DFT results

PtCs4H4 (space group I4/mmm, No. 139); a learned potential; energy difference E_alt − E_crystal for the most stable alternative structure found by a search (both relaxed solely with a machine-learning potential) -8 meV atom⁻¹
Sn3Cu2Mg3 (space group Imm2, No. 44); a learned potential; energy difference E_alt − E_crystal for the most stable alternative structure found by a search (both relaxed solely with a machine-learning potential) -41 meV atom⁻¹
BaSi3 (space group P6_3/mmc, No. 194); a learned potential; energy difference E_alt − E_crystal for the most stable alternative structure found by a search (both relaxed solely with a machine-learning potential) 5 meV atom⁻¹